Calculated properties

Y$_2$Co$_2$RhPb (C2/m) by PET-OMat-S (machine-learned potential) -> unit cell volume (12 atoms) 222.5 Å³
K$_2$SCl$_6$ (Fm$\bar{3}$m) by vdW-DF-C09 -> cell volume (36 atoms) 846.9 Å³